compound, symmetry, functional, result
LaAlN2, Pmmn, r2SCAN+rVV10, volume of the unit cell (Z = 2) 104.8 Å³
zinc blende iron mononitride, -, DFT (PBE), unit cell volume 75.88 Å³; number of atoms in the cell 8
tetragonal Ti4VFe5, P4/mmm, PET-OMat-S (machine-learned potential), unit-cell volume 126.8 Å³; number of formula units Z 1
tetragonal Cu3PTe4, I-42m, SOGGA, volume of the unit cell 394.6 Å³; number of formula units Z 2
CaY3Pt4Zn2, C2, PET-OMAD-S (machine-learned potential), unit cell volume (Z = 2) 401.3 Å³
monoclinic C4H8N2S2, C2/c, r2SCAN+D4, conventional cell volume 602.9 Å³; number of formula units Z 4
RhAuIn4, P4/mmm, r2SCAN meta-GGA, volume of the conventional unit cell 133.6 Å³; number of atoms in the cell 6
tetragonal calcium molybdate (CaMoO4), I41/a, PET-OMat-S (machine-learned potential), unit-cell volume 322.6 Å³; number of formula units Z 4; volume per atom 13.44 Å³
tetragonal strontium zinc oxide (SrZnO2), P4/mmm, MS-PBEl, unit cell volume (Z = 1) 57.39 Å³
monoclinic KIrF5, C2/c, r2SCAN meta-GGA, unit-cell volume (Z = 4) 427.3 Å³; volume per atom 15.26 Å³
monoclinic BaAu2SnS2Se2, C2, DFT (PBEsol), volume of the conventional unit cell (Z = 2) 427.8 Å³
orthorhombic SrCo2NbN3, Cmmm, r2SCAN meta-GGA, cell volume V 2118 Å³; number of atoms in the cell 140
monoclinic lithium tungsten oxide (Li2WO4), C2, r2SCAN meta-GGA, conventional cell volume 380.0 Å³; number of formula units Z 4
triclinic Hf2Br6Cl, P-1, vdW-DF-cx, unit-cell volume 545.0 Å³; number of atoms in the cell 18
orthorhombic CdZn4SeTe4, Imm2, SG4, unit-cell volume 557.5 Å³; number of atoms in the cell 20
rhombohedral AlSnTe, R-3m, r2SCAN+rVV10, conventional cell volume (hexagonal axes) 585.7 Å³; number of formula units Z 6
trigonal LiPdAu3C6N6, P312, r2SCAN meta-GGA, unit cell volume 269.7 Å³; number of atoms in the cell 17; volume per atom 15.86 Å³
hexagonal antimony triiodide (SbI3), P63, rev-vdW-DF2, cell volume V (Z = 2) 328.2 Å³; volume per atom 41.02 Å³
rhombohedral Bi2Ga2S3Te3, R3m, r2SCAN+rVV10, cell volume V (hexagonal axes) 792.9 Å³; number of atoms in the cell 30; volume per atom 26.43 Å³
hexagonal scandium monoselenide (ScSe), P-6m2, r2SCAN meta-GGA, cell volume 41.46 Å³; number of atoms in the cell 2
RbPd2HgTl, I-4m2, r2SCAN meta-GGA, unit cell volume (10 atoms) 257.2 Å³; volume per atom 25.72 Å³
AgGaAl5, P4/mmm, MACE-MPA-0 (machine-learned potential), conventional cell volume 126.1 Å³; number of atoms in the cell 7; volume per atom 18.01 Å³
NaScS2, P3m1, r2SCAN meta-GGA, unit cell volume 162.1 Å³; number of formula units Z 2
Ca3Ru6Ga2Ge4, I4/mmm, r2SCAN meta-GGA, conventional cell volume 543.6 Å³; number of atoms in the cell 30
rock-salt GeSe, Fm-3m, PW91, cell volume V (8 atoms) 181.3 Å³
HfZrSe2Te2, P-3m1, rev-vdW-DF2, conventional cell volume (6 atoms) 164.6 Å³; volume per atom 27.44 Å³
hexagonal ScMoO2, P63/mmc, r2SCAN meta-GGA, cell volume V (Z = 4) 212.3 Å³; volume per atom 13.27 Å³
trigonal Ti2VCu3, P3m1, DFT-LDA, conventional cell volume (Z = 1) 76.23 Å³; volume per atom 12.70 Å³
Ca3In6BiSb2, C2/m, r2SCAN meta-GGA, volume of the unit cell 656.1 Å³; number of formula units Z 2; volume per atom 27.34 Å³
orthorhombic Ta3MoRu4Au4, Imm2, HSE06 hybrid DFT, conventional cell volume 385.3 Å³; number of formula units Z 2
rammelsbergite (nickel diarsenide), Pnnm, TM, unit cell volume (6 atoms) 95.33 Å³; volume per atom 15.89 Å³
orthorhombic SnSiO4, Imm2, TPSS, volume of the conventional unit cell 518.6 Å³; number of formula units Z 4; volume per atom 21.61 Å³